Computed values

Compound	Symmetry	Functional	Reflectance (450 nm) [%]	Reflectance (550 nm) [%]	Reflectance (633 nm) [%]	Reflectance (650 nm) [%]
SnZn₂Au₄Cu	R-3m, No. 166	r2SCAN	72	77	83	84